Calculated properties

* LiMn2F6 (P21/c): r²SCAN net magnetic moment μ 1.00 μB per atom
* Ca3MnO5Sr (R3m): r²SCAN+U max. atomic moment 4.35 μ_B, saturation magnetisation μ_0M_s 0.00 T, energy change from FM to the most stable non-FM ordering -1 meV per magnetic atom
* As2Cl3PSi3 (P31m): r²SCAN+rVV10 crystal density 2.87 g/cm³, energy relative to competing phases 31 meV per atom, energy of cohesion 3.79 eV/atom
* KAcHf2O6 (Pmn21), temperature: 300: Boltzmann equation in r²SCAN r2SCAN BTE lattice thermal conductivity at 300 K, averaged over x, y and z 2.29 W/m-K, r2SCAN BTE phonon thermal conductivity κ_ph in the direction of poorest heat conduction at 300 K 2.10 W/m-K, max/min LTC anisotropy at 300 K (DFT-r2SCAN + BTE) 1.15, average relative linewidth ⟨Γ/ω⟩ at 300 K from the r2SCAN phonon Boltzmann equation 3.6 %, Wigner coherence term as a fraction of the total lattice thermal conductivity at 300 K (r2SCAN, Boltzmann transport) 25 %